Simulation summary

Formula, Space group, Method, Result
Cu2CoTi, "P4mm, No. 99", DFT-PBE, unit cell volume (4 atoms) 50.52 Å³
Mn3Ca4O10, "I4/mmm, No. 139", PBE+U, cell volume 384.5 Å³; number of formula units Z 2
Ta3GaTl2O10, "P1, No. 1", DFT-r2SCAN, unit cell volume 243.7 Å³; number of formula units Z 1
CoZn3O4, "P3m1, No. 156", DFT-r2SCAN, unit cell volume 94.16 Å³; number of atoms in the cell 8
Bi2O4F, "C2/c, No. 15", r2SCAN+rVV10, cell volume V (28 atoms) 401.8 Å³
CoSn-type PbRh, -, DFT-r2SCAN, unit cell volume (Z = 3) 126.5 Å³
ScTaCoSi2, C2/m, DFT-PBEsol, cell volume 289.8 Å³; number of atoms in the cell 20; volume per atom 14.49 Å³
VTaN, "P3m1, No. 156", revPBE, cell volume V 37.10 Å³; number of formula units Z 1
InZrTaN4, P4122, DFT-r2SCAN, unit-cell volume 367.6 Å³; number of formula units Z 4
CaO, P63/mmc, DFT-HSE06, unit cell volume (8 atoms) 111.0 Å³
Sb2Se2Te, "R3m, No. 160", HSE06+D3, cell volume (hexagonal axes) 428.2 Å³; number of formula units Z 3
WTiP2, "P63/mmc, No. 194", DFT-r2SCAN, volume of the unit cell 118.1 Å³; number of atoms in the cell 8
Hg2Ti2C, "P-3m1, No. 164", DFT-PBEsol, volume of the unit cell 78.40 Å³; number of atoms in the cell 5
MgCdSc4O8, F-43m, WC, cell volume 694.5 Å³; number of formula units Z 4
AgLaTe2, "R-3m, No. 166", r2SCAN+rVV10, unit cell volume (hexagonal axes) 374.0 Å³; number of formula units Z 3
Mg2GdAu, I4/mmm, DFT-HSE06, unit cell volume (8 atoms) 168.2 Å³; volume per atom 21.02 Å³
Ba2Mg2BiAsH2, P21/m, MS-PBEl, unit-cell volume 408.5 Å³; number of formula units Z 2
Mo2S3Se, Pmc21, PET-OMat-S+D3(BJ) (machine-learned potential), unit cell volume 216.2 Å³; number of formula units Z 2
Ta4NiCo, I422, DFT (LDA), conventional cell volume (Z = 2) 177.8 Å³
SnSi4Ge4C, Cm, PET-OMAD-S (machine-learned potential), unit cell volume (20 atoms) 389.9 Å³
PdLa4O8, "Cmmm, No. 65", DFT-r2SCAN, conventional cell volume 372.1 Å³; number of formula units Z 2; volume per atom 14.31 Å³
Zn3CdS2Se2, "P3m1, No. 156", Stillinger-Weber (force field), unit-cell volume (8 atoms) 179.9 Å³
Sn2Au2LaSr, "C2/m, No. 12", SevenNet-l3i5 (machine-learned potential), unit cell volume (12 atoms) 339.1 Å³
CdNi2Pd, "P4/mmm, No. 123", DFT-r2SCAN, cell volume 55.41 Å³; number of atoms in the cell 4